DFT results

Calculations on WMn$_2$Ni$_9$ in P4/mmm with r2SCAN meta-GGA yield a mean energy of a set of vacancies of 1.73 eV.